DFT results

With r²SCAN, we obtain for InS4Ta2 (Imm2, #44) a 400–700 nm absorption cross section per volume of a sphere in water in the small-particle limit of 7.4 μm²/μm³ and a 700–1350 nm absorption cross section per volume of a sphere in water in the small-particle limit of 5.3 μm²/μm³.

Calculations on HgMg2S3 (Cmc2_1, #36) (temperature: 600, bands: hse06, carriers: electrons, doping: 19) with AMSET without the carriers' screening of phonons (r²SCAN's bands fitted to HSE06's, with spin-orbit coupling) yield an electron mobility at 600 K (AMSET) of 28 cm² V⁻¹ s⁻¹, an electron mobility μe at 600 K along the second-highest-mobility axis (AMSET) of 29 cm² V⁻¹ s⁻¹, a POP share of the total electron scattering rate at 600 K (pure crystal) of 96 %, a polar optical phonon scattering rate of electrons in the pure crystal at 600 K of 203.2 per ps, a μe (n = 10¹⁹ cm⁻³, 600 K, AMSET) of 24 cm² V⁻¹ s⁻¹ and a σ (AMSET, ne = 10¹⁹ cm⁻³, T = 600 K) of 39 S/cm.

With r²SCAN with HSE06 band edges, we obtain for GaN(000-1) covered by TiAl3 (remark: this method failed its lab check) an n-type SBH of 0.22 eV and a p-type SBH of 2.93 eV.

With r²SCAN, we obtain for TiMo7 (P4/mmm) (-1% biaxial strain in the (001) plane) a min. optical phonon freq. at Γ (imag. as negative) of 156.8 1/cm.

Calculations on B1 NdSb(100) on a tetragonal TiAl(110) substrate with r²SCAN+rVV10 yield a work per unit area to separate the interface into two free surfaces of 1.53 J/m^2, a minimum atom–atom distance between film and substrate of 2.74 Å and a Φ(NdSb) − Φ(TiAl) of -0.23 eV.

Calculations on Tl2Sc2US6 (C2/m) with r²SCAN+rVV10 yield an EFG Vzz (Tl) of -8.64 ×10²¹ V/m², an asymmetry parameter η of the Tl EFG tensor of 0.10, an EFG Vzz (Sc) of 0.58 ×10²¹ V/m², an asymmetry parameter η of the Sc EFG tensor of 0.29, a magnitude of CQ(Sc) of 3.08 MHz and a maximum scandium nuclear quadrupole resonance (NQR) frequency of 0.654 MHz.

Calculations on Br4HV (C2/c, #15) with r²SCAN+SOC yield a V orbital magnetic moment (spin quantization axis along b) of -0.024 μ_B and an orbital magnetic moment of vanadium with spins along [2 0 −1] of -0.023 μ_B.

Calculations on La2P7Pd12 (P-3, #147) with r²SCAN yield an EFG Vzz (La) of -0.83 ×10²¹ V/m², an asymmetry parameter η of the La EFG tensor of 0.00, a magnitude of CQ(La) of 4.13 MHz and a maximum lanthanum nuclear quadrupole resonance (NQR) frequency of 0.884 MHz.